DFT results

[HSE06] tetragonal TbPO4 (terbium orthophosphate) [I41/amd]: unit cell volume = 290.9 Å³, number of formula units Z = 4, volume per atom = 12.12 Å³
[r²SCAN] orthorhombic TlAgTe [Pnma]: unit cell volume (Z = 4) = 341.9 Å³
[PBE] fcc scandium: unit cell volume (4 atoms) = 98.60 Å³
[PBEsol] rhombohedral TiTaSi2 [R-3m]: unit cell volume (hexagonal axes, Z = 3) = 195.7 Å³, volume per atom = 16.31 Å³
[rev-vdW-DF2] tetragonal SbScO3 [P4mm]: unit cell volume = 69.86 Å³, number of atoms in the cell = 5
[revPBE0] monoclinic Sn2GeSi3N8 [Cc]: unit cell volume (56 atoms) = 712.0 Å³
[LDA] hexagonal GaNiTa [P-6m2]: unit cell volume (Z = 1) = 40.90 Å³, volume per atom = 13.63 Å³
[PBEsol] orthorhombic GaTi5 [Cmmm]: unit cell volume = 192.7 Å³, number of formula units Z = 2